Calculated properties

RuTi3CN3 in No. 99 by vdW-DF2 → unit cell volume (Z = 1) 83.77 Å³
intermetallic Mn3Sn in No. 194 by HSEsol → unit cell volume (8 atoms) 140.9 Å³
ScAu2 in I4/mmm by revPBE → unit cell volume (6 atoms) 114.7 Å³
LuCoC2 in Amm2 by PBEsol → unit cell volume 88.37 Å³, number of formula units Z 2
rubidium hexafluorogermanate in No. 9 by r²SCAN → unit cell volume (Z = 4) 680.4 Å³, volume per atom 18.90 Å³
intermetallic TiZn2Al in No. 123 by r²SCAN → unit cell volume (4 atoms) 58.99 Å³
LiCsH2O2 in No. 6 by SevenNet-0+D3(BJ) (machine-learned potential) → unit cell volume 93.30 Å³, number of atoms in the cell 6
LaYAu2Si2 in P-6m2 by r²SCAN → unit cell volume (Z = 1) 131.6 Å³
CsCl-type CuSc by PBEsol → unit cell volume (2 atoms) 33.15 Å³
Ti3Ga3Al2 in Pmmm by HSE06 → unit cell volume 124.8 Å³, number of atoms in the cell 8, volume per atom 15.60 Å³
HfV3O6 in R-3 by PBEsol → unit cell volume (hexagonal axes, 60 atoms) 702.4 Å³, volume per atom 11.71 Å³
intermetallic La3Ni4 in No. 63 by r²SCAN → unit cell volume (28 atoms) 561.4 Å³, volume per atom 20.05 Å³